Computed values

CaBi6V4O20 in P-1 by GW (G0W0 from r2SCAN) -> calculated least direct gap 4.56 eV, quasiparticle weight at valence top 0.76, quasiparticle weight at conduction bottom 0.74, calculated band gap with spin-orbit coupling 4.31 eV, calculated least direct gap with spin-orbit coupling 4.39 eV
scheelite-type ZnSrF4 by GW (G0W0 from r2SCAN) -> calculated least direct gap 9.80 eV, quasiparticle weight at valence top 0.81, quasiparticle weight at conduction bottom 0.88, calculated band gap with spin-orbit coupling 9.79 eV, calculated least direct gap with spin-orbit coupling 9.79 eV
Cs3KN2O6 in P-3m1 by DFT-HSE06 -> calculated least direct gap 3.02 eV
Y2S3 in R-3c by DFT-HSE06 -> calculated least direct gap 3.69 eV, calculated band gap with spin-orbit coupling 3.41 eV; vs expt.: Y2S3 (monoclinic, P21/m): band gap 2.58 eV
MnMg2N2 in C2/m by DFT-HSE06 -> calculated least direct gap 0.40 eV
Na3Au(S2O3)2·2H2O in P21/c by DFT-r2SCAN -> calculated least direct gap 3.75 eV, calculated band gap with spin-orbit coupling 3.64 eV
CuLa2KS4 in Cmcm by r2SCAN+rVV10 -> calculated least direct gap 1.32 eV
Ba3Tb2O5Cl2 in I4/mmm by DFT-r2SCAN (remark: 4f levels left out) -> calculated least direct gap 4.00 eV
LaKTe2 in R-3m by DFT-HSE06 -> calculated least direct gap 2.81 eV, calculated band gap with spin-orbit coupling 1.91 eV, calculated least direct gap with spin-orbit coupling 2.57 eV
ordered Mg0.75Hg0.25Te in P-43m by DFT-HSE06 -> calculated least direct gap 1.95 eV, calculated band gap with spin-orbit coupling 1.66 eV
ordered BiTe0.5S2.5 in Cmcm by DFT-HSE06 -> calculated least direct gap 0.78 eV, calculated band gap with spin-orbit coupling 0.61 eV
Rb2PbZn2Se4 in C2/m by DFT-HSE06 -> calculated least direct gap 2.24 eV, calculated band gap with spin-orbit coupling 1.82 eV, calculated least direct gap with spin-orbit coupling 2.02 eV